First-principles data

Calculations on a dilute Ru solute in α-Zr (P63/mmc) with DFT (r2SCAN) (remark: it replaces Zr) yield an enthalpy of solution from the pure element of 0.57 eV, an E_sol at the solubility limit of 2.01 eV, a volume change of -14.5 Å³ per solute atom and a maximum binding energy between the solute and a neighbouring vacancy of 0.66 eV.

Calculations on a dilute strontium-on-tantalum substitution in alpha-Ta₂C (P3̄m1) with DFT (r2SCAN) (remark: with a chemical potential of -0.64 eV for the replaced atom) yield an enthalpy of solution from the pure element of 5.17 eV.

With DFT (r2SCAN), we obtain for an isolated Y solute atom in Nb1 P1 (I4₁md) (remark: it replaces Nb; with a chemical potential of -2.11 eV for the replaced atom) an enthalpy of solution from the pure element of -0.94 eV.

With DFT (r2SCAN), we obtain for an isolated V solute atom in Sn2 Zr1 (Fddd) (remark: it replaces Zr; with a chemical potential of -1.31 eV for the replaced atom) an enthalpy of solution from the pure element of 0.65 eV.

With r2SCAN+rVV10, we obtain for an isolated Mn solute atom in Bi3 Ni1 (Pnma) (remark: it replaces Bi; with a chemical potential of 0.0 eV for the replaced atom) an enthalpy of solution from the pure element of 0.13 eV.